Simulation summary

Compound & Symmetry & Functional & Remark & Total spin moment [μB/formula unit] \\
\hline
GeMoO4 & P21/c & r²SCAN & the magnetic order is undecided & 0.00 \\
PdFe4Nb & F-43m & rev-vdW-DF2 & - & 6.38 \\
AlInTe2 & I4/mcm & r²SCAN & - & 0.00 \\
CrAs2 & Pnnm & GGA-PBEsol & not the ground state & 2.00 \\
ZnInAsO4F2 & Pna21 & r²SCAN & - & 0.00 \\
Th3N4 & R-3m & GGA-PBE & - & 0.00 \\
FeBaF4 & Cmc21 & r²SCAN & - & 0.00 \\
Ga16Ir7Lu6 & Fm-3m & r²SCAN & - & 0.00 \\
SnFeO2F2 & Cmmm & r2SCAN+U & - & 0.00 \\
Co2PdNi2 & R-3m & DFT-LDA & another spin order may be lower & 5.06 \\
In4Sr & I4/mmm & r2SCAN+rVV10 & - & 0.00 \\
ZnBeEu2Si2 & P-6m2 & r²SCAN & - & 14.11 \\
CoNiMn2 & P4/mmm & GGA-PBEsol & - & 8.69 \\
GaSc2Au3O6 & C2/m & r²SCAN & - & 0.00 \\
Pt2Ti2Mg & Immm & r²SCAN & another spin order may be lower & 1.33 \\
UNpSe5 & P42mc & r2SCAN+rVV10 & - & 5.70 \\
CrMg30BaO32 & P4/mmm & r2SCAN+U & - & 4.00 \\
CeWO4 & C2/c & HSE & another spin order may be lower & 2.00 \\
SnAu4Li3 & Im-3m & GGA-PBEsol & - & 0.00 \\
Fe17Dy2C3 & R-3m & r²SCAN & 4f moments left out & 41.85 \\
PtNi5 & Cmmm & r²SCAN & - & 4.25 \\
GaKI2 & P4/mmm & r²SCAN & - & 0.00 \\
Al2InP3 & Cc & HSE & - & 0.00 \\
Co2SiGe & P4/mmm & GGA-PBE & another spin order may be lower & 1.28 \\